DFT results

monoclinic Eu4Ir8As7 (P2_1/m, #11); DFT-r2SCAN; E_above_hull 0.0 meV atom⁻¹; E_coh 5.30 eV per atom; total density of states (TDOS) at E_F 0.60 per eV per atom; Sommerfeld constant without mass enhancement 27.0 mJ/(mol K²); theoretical density 12.26 g cm⁻³; ΔE_f with SOC -0.774 eV per atom
Ti2VZn2 (C2/m); DFT-r2SCAN; E_above_hull 70 meV atom⁻¹; E_coh 3.54 eV per atom; total density of states (TDOS) at E_F 0.69 per eV per atom; Sommerfeld constant without mass enhancement 8.15 mJ/(mol K²); theoretical density 6.08 g cm⁻³
Ti5ON4 (Immm); DFT-r2SCAN; E_above_hull 35 meV atom⁻¹; E_coh 6.62 eV per atom; total density of states (TDOS) at E_F 0.50 per eV per atom; Sommerfeld constant without mass enhancement 11.8 mJ/(mol K²); theoretical density 5.42 g cm⁻³
monoclinic MgTi4S8 (C2/m, #12); DFT-r2SCAN; E_above_hull 2 meV atom⁻¹; E_coh 4.97 eV per atom; total density of states (TDOS) at E_F 0.48 per eV per atom; Sommerfeld constant without mass enhancement 14.7 mJ/(mol K²); theoretical density 3.13 g cm⁻³
monoclinic CeHo2TmN4 (P2/m, #10); DFT-r2SCAN; E_above_hull 29 meV atom⁻¹; total density of states (TDOS) at E_F 0.43 per eV per atom; Sommerfeld constant without mass enhancement 8.16 mJ/(mol K²); theoretical density 9.88 g cm⁻³; μ_tot (excl. Ho 4f and Tm 4f moments) 0.53 μB per formula unit
Mg8Rh2Zn (C2/m); DFT-r2SCAN; E_above_hull 41 meV atom⁻¹; E_coh 2.63 eV per atom; total density of states (TDOS) at E_F 0.28 per eV per atom; Sommerfeld constant without mass enhancement 7.3 mJ/(mol K²); theoretical density 3.86 g cm⁻³
ZrPd4In3 (P4/mmm); DFT-r2SCAN; E_above_hull 35 meV atom⁻¹; E_coh 4.30 eV per atom; total density of states (TDOS) at E_F 0.45 per eV per atom; Sommerfeld constant without mass enhancement 8.56 mJ/(mol K²); theoretical density 10.1 g cm⁻³
orthorhombic TaNbIrPt (Pmmm, #47); DFT-r2SCAN; E_above_hull 4 meV atom⁻¹; E_coh 7.47 eV per atom; total density of states (TDOS) at E_F 0.64 per eV per atom; Sommerfeld constant without mass enhancement 6.00 mJ/(mol K²); theoretical density 17.21 g cm⁻³; ΔE_f with SOC -0.676 eV per atom
monoclinic K2MnUTe4 (P2/m, #10); r2SCAN+rVV10; E_above_hull 45 meV atom⁻¹; E_coh 3.70 eV per atom; total density of states (TDOS) at E_F 0.27 per eV per atom; Sommerfeld constant without mass enhancement 5.04 mJ/(mol K²); theoretical density 5.43 g cm⁻³; ΔE_f with SOC -1.028 eV per atom
monoclinic CrRuRh4 (C2/m, #12); DFT-r2SCAN; E_above_hull 58 meV atom⁻¹; E_coh 5.31 eV per atom; total density of states (TDOS) at E_F 0.90 per eV per atom; Sommerfeld constant without mass enhancement 12.66 mJ/(mol K²); theoretical density 11.48 g cm⁻³
orthorhombic Pt5Zn2Ge (Pbam, #55); DFT-r2SCAN; E_above_hull 0.0 meV atom⁻¹; E_coh 4.91 eV per atom; total density of states (TDOS) at E_F 0.16 per eV per atom; Sommerfeld constant without mass enhancement 3.04 mJ/(mol K²); theoretical density 16.68 g cm⁻³; ΔE_f with SOC -0.466 eV per atom
hexagonal Sc3Ag2Zn3 (P-62m, #189); DFT-r2SCAN; E_above_hull 150 meV atom⁻¹; E_coh 2.99 eV per atom; total density of states (TDOS) at E_F 0.75 per eV per atom; Sommerfeld constant without mass enhancement 14.16 mJ/(mol K²); theoretical density 5.99 g cm⁻³
orthorhombic Ba8RhAu3 (C222, #21); DFT-r2SCAN; E_above_hull 0.0 meV atom⁻¹; E_coh 3.17 eV per atom; total density of states (TDOS) at E_F 0.55 per eV per atom; Sommerfeld constant without mass enhancement 15.5 mJ/(mol K²); theoretical density 5.16 g cm⁻³; ΔE_f with SOC -0.495 eV per atom
cubic ScCo2Sb (Fm-3m, #225); DFT-r2SCAN; E_above_hull 144 meV atom⁻¹; E_coh 4.42 eV per atom; total density of states (TDOS) at E_F 0.16 per eV per atom; Sommerfeld constant without mass enhancement 1.48 mJ/(mol K²); theoretical density 8.00 g cm⁻³; ΔE_f with SOC -0.412 eV per atom
orthorhombic EuAl3AmO7 (Cmm2, #35); DFT-r2SCAN; E_above_hull 0.0 meV atom⁻¹; E_coh 6.24 eV per atom; total density of states (TDOS) at E_F 0.80 per eV per atom; Sommerfeld constant without mass enhancement 22.8 mJ/(mol K²); theoretical density 6.14 g cm⁻³; ΔE_f with SOC -3.323 eV per atom
orthorhombic SrLaGa2 (Amm2, #38); DFT-r2SCAN; E_above_hull 50 meV atom⁻¹; E_coh 3.42 eV per atom; total density of states (TDOS) at E_F 0.77 per eV per atom; Sommerfeld constant without mass enhancement 7.24 mJ/(mol K²); theoretical density 5.16 g cm⁻³